compound, space group, case, method, remark, binding energy E_b for Mg_{Hf}⁰ + Hᵢ⁺ -> (Mg_{Hf}-Hᵢ)⁺ (energy cost of separating the pair) [eV]
monoclinic HfO2, P21/c, Mg on Hf's site next to interstitial H, HSE, the host may rearrange around Mg_Hf–H_i(+1), 0.46